Simulation summary

Task: estimate the r2SCAN result for In3AlNP3 (Cm).
Answer: unit cell volume (16 atoms) 339.5 Å³

Q: What does r2SCAN give for Hf2ZrNiPd3As4 (Pm)?
A: The unit cell volume (11 atoms) is 192.1 Å³.

Task: estimate the GFN1-xTB (tight binding) result for Ni4GeSi3 (P21) (remark: doubtful: it relaxed to a cell whose proportions differ from the given one's by over 8%).
Answer: unit cell volume 220.9 Å³ and number of atoms in the cell 16

Q: What does HSE06 give for FrK2AgAu2Bi2 (C2/m)?
A: The unit cell volume is 559.0 Å³, the number of atoms in the cell is 16 and the volume per atom is 34.94 Å³.

Q: What does PET-OMat-S (machine-learned potential) give for Cd3HgS3Te (Pc)?
A: The unit cell volume is 458.3 Å³, the number of atoms in the cell is 16 and the volume per atom is 28.64 Å³.

Q: What does PBEsol give for SiGe (I-4m2)?
A: The unit cell volume is 255.7 Å³ and the number of atoms in the cell is 12.

Q: What does MACE-MPA-0 (machine-learned potential) give for Sr2TiSnO6 (P4/mmm)?
A: The unit cell volume is 130.1 Å³, the number of formula units Z is 1 and the volume per atom is 13.01 Å³.

Task: estimate the rev-vdW-DF2 result for Ge4Sb2S7 (R-3m).
Answer: unit cell volume (hexagonal axes, Z = 3) 841.8 Å³